r2SCAN run on Cu2Te2O5Cl2 in P-4, No. 81 (remark: without LO-TO splitting) finished: highest optical phonon frequency at Γ = 755 cm^-1
PBEsol run on Mg4ZnCd3Al4 in P-43m, No. 215 (remark: without LO-TO splitting) finished: highest optical phonon frequency at Γ = 255 cm^-1
PET-OMAD-S (machine-learned potential) run on GaAl3AsSb3 in P3m1, No. 156, +2.4% uniaxial strain along [0001], other dimensions held (remark: without LO-TO splitting) finished: highest optical phonon frequency at Γ = 326 cm^-1
r2SCAN run on KZn(BH4)Cl2 in P2_1/m, No. 11 (remark: has imaginary modes; without LO-TO splitting) finished: highest optical phonon frequency at Γ = 2560 cm^-1